Simulation summary

HSE06 run on La2B (R-3m, #166) finished: density of states within about 0.2 eV of the Fermi level = 0.807 states/eV per atom, mean Fermi velocity = 3.472 10⁵ m/s
r2SCAN run on ScRu4Ga3 (Pmmm, #47) finished: log moment slope with log volume = 3.54, hydrostatic bulk modulus = 198 GPa
PET-OMat-S (machine-learned potential) run on AuCoPd2As2 (P-4m2, #115) finished: formation energy = 0.0 eV/atom
r²SCAN+rVV10 run on monolayer SnSe on NbS2 finished: unrelaxed work of separation = 0.486 J/m², spacing = 2.96 Å, work function of the contact = 6.27 eV, change of vacuum level on adding the sheet = -1.36 eV
r2SCAN run on CaLaCuSeS2 (Cmcm, #63) finished: bulk modulus = 48 GPa
r²SCAN+U run on FeZr(PO4)3 (Pna21, #33) finished: electron mass (along a) = 21 m_e
B1WC run on CdBe3S2Te2 (Pm) finished: theoretical smallest direct gap = 2.334 eV
r²SCAN+rVV10 with HSE06 band edges run on Cu2HgSiTe3S (Cm, #8), mercury vacancy (V_{Hg}), under the most favorable growth conditions for the defect finished: formation energy with Fermi level in mid gap = 0.61 eV
r2SCAN run on BaAlGeF (P4/nmm), F 1s core level, reference: LiF, in space group 225 finished: binding energy shift = 3.30 eV, initial state part of the shift = 5.20 eV, screening part of the shift = -1.90 eV
r²SCAN+rVV10 with HSE06 band edges run on Bi2O2Se(101) on top of BaH2(100) finished: valence offset (film less substrate) = 0.57 eV
r2SCAN run on SrNi5Si2 (Immm) finished: mean Bader charge (Sr) = 1.32 e, mean Bader charge (Ni) = -0.37 e, mean Bader charge (Si) = 0.26 e
HISS run on Sr2Pd3CuBi4 (P-4m2, #115), under uniaxial strain of -2.4% in the [100] direction finished: volume = 25 Å³/atom
r²SCAN + SOC run on Zr3N4 (Pnma), electrons finished: Seebeck coefficient at 600 K (doping 1e+18 per cm³) = -702 μV/K, Seebeck coefficient at 600 K (doping 1e+19 per cm³) = -503 μV/K, Seebeck coefficient at 600 K (doping 1e+20 per cm³) = -304 μV/K, Seebeck coefficient at 600 K (doping 1e+21 per cm³) = -102 μV/K
rev-vdW-DF2 run on tin monotelluride (Pnma, #62), at a pressure of 3 GPa finished: density of states within about 0.2 eV of the Fermi level = 0.070 states/eV per atom
PBEsol run on Hf3Ti2In (Cmmm, #65), (010) face, thickness t = 19.8 Å finished: density of states within about 0.2 eV of the Fermi level = 1.487 states/eV per atom
r2SCAN run on SrCu(CO3)2 (P-1) finished: volume = 12 Å³/atom
HSE06 run on Ca6Sb3P (P21/c, #14), (010) face, terminated by Ca over Ca and CaSb, from the bulk band edges finished: surface ionization energy = 3.2 eV
r2SCAN run on AlB2-type BaGa2 finished: phonon-limited resistivity at 300 K along the best direction = 64.76 μΩ cm, ratio of the highest to the lowest resistivity by direction = 3.33, phonon-limited resistivity at 77 K by Ziman's formula in r2SCAN = 16.70 μΩ cm, rise of the phonon-limited resistivity with temperature at 300 K in r2SCAN = 0.348 % per K, Drude lifetime of the electrons at 300 K in r2SCAN = 6.8 fs, plasma energy in r2SCAN = 2.92 eV
r2SCAN run on BaMg12 (I4/mmm, #139) finished: states at the Fermi level = 0.38 per eV per atom
HSE06 run on Bi2NiGaO6 (R3, #146), (0001) face, terminated by Bi over 3 O, from the bulk band edges finished: surface ionization energy = 4.2 eV
r2SCAN run on strontium orthogermanate (Ama2, #40) finished: distance to the next valence band = 0.23 eV
r2SCAN run on As4O7 (P-1, #2) finished: lowest optical phonon at the zone centre (negative if imaginary) = 42.00 cm⁻¹, mean electronic relative permittivity = 4.056, long-wavelength refractive index (mean over directions) = 2.014
HSE06 + SOC run on Ba2SrIn2As4 (C2/m), electrons finished: highest power factor over relaxation time (with a coefficient of at least 100 microvolt per K, 300 K) = 9.6 ×10¹⁰ W/(m K² s)
HSE06 run on TlSbH2Cl8 (P-1, #2) finished: theoretical band gap = 3.2 eV
r2SCAN run on Ru2As3 (C2/m) finished: mean Bader basin volume (Ru) = 15.4 Å³, mean Bader basin volume (As) = 17.2 Å³
HSE06 run on MnAlSn (P4/nmm, #129), up-up-down-down spin configuration finished: density of states within about 0.4 eV of the Fermi level = 0.298 states/eV per atom, largest spin moment on one atom = 3.531 μB
r²SCAN+rVV10 run on In(110) grown on CaWO4(001), lattice match 2 finished: shortest distance across = 2.70 Å, interface dipole = 0.204 eV
r²SCAN with HSE06 band edges run on amorphous HfSiO4 with a crystalline NbZn overlayer, with 2 O/nm² at the interface (remark: a learned potential made the glass; doubtful) finished: hole barrier = 4.317 eV
PBEsol run on KTlI2 (R3m, #160), in the unit cell of RbTlI2 finished: lowest optical phonon at the zone centre (negative if imaginary) = 36.54 cm⁻¹, mean electronic relative permittivity = 3.971, long-wavelength refractive index (mean over directions) = 1.993, birefringence (extraordinary less ordinary index) = -0.028
PBEsol run on Ir2NiCuAl4 (Amm2, #38) finished: volume = 13 Å³/atom
r2SCAN run on Ba5CaGa4 (C2/m, #12) finished: nearest neighbours (Ga–Ga) = 2.76 Å, nearest neighbours (Ca–Ga) = 3.04 Å, nearest neighbours (Ba–Ga) = 3.35 Å
r2SCAN run on Cs(BF4)2 (C2/m) finished: energy above hull = 38 meV/atom, cohesive energy = 4.66 eV/atom, density = 2.81 g/cm³